First-principles data

## B6Sb5As in Cm
GGA-PBEsol results
remark: doubtful
electron effective mass m*: 0.30 mₑ

## CrLiSe2 in R-3m, #166
r²SCAN results
electron effective mass m*: 1.06 mₑ